Within r²SCAN+D4, CuPt2Te6 (P-31m, no. 162) is found to have a unit cell volume of 220.3 Å³ and a number of formula units Z of 1. Within r2SCAN, Rh4Be3Al (Im-3m, no. 229) is found to have a unit cell volume of 181.0 Å³ and a number of atoms in the cell of 16.